ZrVSe2Te2 (Pm, no. 6), two-dimensional crystal, 2 layers | PBE+D3(BJ) | energy of cleavage 0.58 J/m^2
ScNi4In (F-43m) | r2SCAN meta-GGA | bulk modulus B_0 164 GPa
CaAlSiN3 (Cc, no. 9) | r²SCAN, for one domain at 0 K | magnitude of the longitudinal piezoelectric coefficient d_33 along c 1.7 pC/N
ZnMnRhO4 (Imma) | r2SCAN meta-GGA | max. atomic moment 3.35 μ_B | spontaneous magnetization 0.00 T | energy by which FM order is favored over the best competing order -43 meV per magnetic atom
VBC (P-6m2) | r2SCAN meta-GGA | volume per atom 7.7 A^3/atom
InGa2As3 (I-4m2, no. 119) | DFT (PBEsol) | C44 44.94 GPa | Hill-averaged Poisson ratio 0.266 | empirical Vickers hardness estimate 5.313 GPa | longitudinal wave speed c_L in a polycrystal 4.511 km/s | speed of sound (shear waves, polycrystal) 2.549 km/s | Debye temperature (elastic) 290.7 K
K3AgBr4 (Pm-3m) | DFT (PBEsol) | ε_∞ (isotropic average) 3.464 | zero-frequency electronic refractive index (directional average) 1.861 | birefringence (n_e − n_o) 0.000
Mg2MnPCl3 (P3m1, no. 156) | r2SCAN meta-GGA | max. atomic moment 3.62 μ_B | spontaneous magnetization 0.00 T | energy by which FM order is favored over the best competing order -369 meV per magnetic atom
La2NCl (R-3m, no. 166) | r2SCAN meta-GGA | crystallographic density D_x 6.17 g/cm^3 | E_compound − E_competing phases -36 meV/atom | atomization energy per atom 5.34 eV atom⁻¹ | DOS at the Fermi level 0.26 per eV per atom
fcc Pd, at 10 GPa | DFT-LDA | average DOS within approximately ±0.2 eV of the Fermi level 1.998 states/eV per atom | mean carrier speed at the Fermi energy 3.152 10⁵ m/s
Zr(SCN)2S (C2/m, no. 12) | r²SCAN+rVV10 (remark: without LO-TO splitting) | highest optical phonon frequency at Γ 2104 1/cm
Ba3GeO (Pnma, no. 62), temperature: 300 | Boltzmann equation in PET-MAD, on a structure that the potential relaxed and DFT didn't | off-diagonal share of the lattice thermal conductivity at 300 K in an MLIP-based BTE calculation 21 % | 4-phonon scattering normalised by total scattering for heat-transporting modes at 300 K (phonon Boltzmann equation, MLFF) 12 % | Λ at κ_cum/κ_L = 0.5 (MLP-based phonon BTE, 300 K) 7.8 nm
K2BeSnTe4 (I-42m, no. 121), no spin | r2SCAN meta-GGA | computed minimum direct energy gap 1.27 eV
LuSc3Ga2Al2O12 (R3, no. 146) | DFT (PBEsol) (remark: doubtful: it includes the strain energy of another functional's geometry) | E_f -3.07 eV atom⁻¹
CaAl2C2 (P-3m1, no. 164) | DFT (PBEsol) | minimum optical phonon frequency ω_min at the Γ point (imaginary modes negative) 200.0 1/cm
Li3YSb2 (P-3m1, no. 164) | r2SCAN meta-GGA | volume per atom 21.4 A^3/atom